Computed values

vdW-DF3-opt1 predicts that C<sub>3</sub>BrN [P2<sub>1</sub>/m] (remark: doubtful: it relaxed to a cell whose proportions differ from the given one's by over 8%) has a cell volume of 176.2 Å³ and a number of formula units Z of 2.
PET-MAD-S 1.6 (machine-learned potential) predicts that SrCaPt<sub>6</sub>In<sub>4</sub> [P6/mmm] has a cell volume V of 248.5 Å³ and a number of atoms in the cell of 12.
optB88-vdW predicts that Ba<sub>3</sub>Sr<sub>3</sub>S<sub>2</sub>Se<sub>4</sub> [C2] has a volume of the conventional unit cell of 775.4 Å³ and a number of formula units Z of 2.
HSE06 gives Cd<sub>3</sub>(CO<sub>3</sub>)<sub>2</sub> [R-3c] a unit cell volume (hexagonal axes, 66 atoms) of 1002 Å³.
PBEsol predicts that Co6NiPd [Pmm2] has a cell volume (8 atoms) of 87.91 Å³ and a volume per atom of 10.99 Å³.
SevenNet-l3i5 (machine-learned potential) gives TlBiCl<sub>4</sub> [Cmmm] a cell volume (12 atoms) of 447.9 Å³ and a volume per atom of 37.32 Å³.
r²SCAN+rVV10 predicts that C12H12CdCl2N2O2 [P-1] has a conventional cell volume of 296.7 Å³ and a number of formula units Z of 1.
PBEsol gives Sr<sub>2</sub>PdCuAs<sub>4</sub> [Amm2] a volume of the unit cell of 335.9 Å³ and a number of formula units Z of 2.
PBEsol predicts that Sn<sub>2</sub>SeO<sub>3</sub> [R-3m] has a unit cell volume (hexagonal axes) of 612.8 Å³, a number of formula units Z of 6 and a volume per atom of 17.02 Å³.
r²SCAN+rVV10 gives Ag5NOPSb [P-1] a unit cell volume of 1266 Å³ and a number of atoms in the cell of 72.
PBEsol gives Nb<sub>3</sub>VO<sub>8</sub> [C222] a volume of the conventional unit cell (24 atoms) of 269.4 Å³.
rev-vdW-DF2 gives ordered PtSe<sub>0.5</sub>Te<sub>1.5</sub> [Pm] a cell volume V of 148.3 Å³ and a number of atoms in the cell of 6.
PBE+D3 gives Zn2TeSe [P3m1] a unit cell volume of 103.5 Å³ and a number of atoms in the cell of 4.
r²SCAN-L predicts that Al3BN2P2 [P-4m2] has a unit cell volume of 102.5 Å³, a number of formula units Z of 1 and a volume per atom of 12.82 Å³.
MACE-MPA-0 (machine-learned potential) predicts that InSn [P4/mmm] (remark: doubtful: it relaxed to a cell whose proportions differ from the given one's by over 8%) has a unit-cell volume (Z = 1) of 54.75 Å³ and a volume per atom of 27.37 Å³.
PBEsol gives Sc<sub>3</sub>HfO<sub>6</sub> [P2<sub>1</sub>/m] a unit cell volume (20 atoms) of 216.5 Å³.